Calculated properties

NaTi2O2 [R-3m], element: Ti by PET-MAD, harmonic (on a structure that the potential relaxed and DFT didn't) -> lowest optical phonon at Γ (negative if imaginary) by a learned potential 149 cm⁻¹, highest phonon at Γ without the LO shift by a learned potential 629 cm⁻¹, lowest phonon among the waves that double the cell (negative if imaginary) by a learned potential 72 cm⁻¹, most imaginary phonon (negative, or 0 if there is none) by a learned potential 0 cm⁻¹, top of the phonon spectrum by a learned potential 629 cm⁻¹, mean phonon frequency by a learned potential 309 cm⁻¹
KCa₄B₃N₆ [Im3̄m] by a learned potential, harmonic, on a structure that the potential relaxed and DFT didn't -> lowest optical phonon at Γ (negative if imaginary) by a learned potential -133 cm⁻¹, highest phonon at Γ without the LO shift by a learned potential 1785 cm⁻¹, lowest phonon among the waves that double the cell (negative if imaginary) by a learned potential -149 cm⁻¹, most imaginary phonon (negative, or 0 if there is none) by a learned potential -149 cm⁻¹, top of the phonon spectrum by a learned potential 1846 cm⁻¹
Sr₄Ti₅P₂O₉ [P4/mmm] by a learned potential, harmonic, on a structure that the potential relaxed and DFT didn't -> lowest optical phonon at Γ (negative if imaginary) by a learned potential 69 cm⁻¹, highest phonon at Γ without the LO shift by a learned potential 660 cm⁻¹, lowest phonon among the waves that double the cell (negative if imaginary) by a learned potential 40 cm⁻¹, most imaginary phonon (negative, or 0 if there is none) by a learned potential 0 cm⁻¹, top of the phonon spectrum by a learned potential 739 cm⁻¹, mean phonon frequency by a learned potential 301 cm⁻¹
BiSn₃F₉ [R3̄] by a learned potential, harmonic, on a structure that the potential relaxed and DFT didn't -> lowest optical phonon at Γ (negative if imaginary) by a learned potential 29 cm⁻¹, highest phonon at Γ without the LO shift by a learned potential 537 cm⁻¹, lowest phonon among the waves that double the cell (negative if imaginary) by a learned potential -5 cm⁻¹, top of the phonon spectrum by a learned potential 539 cm⁻¹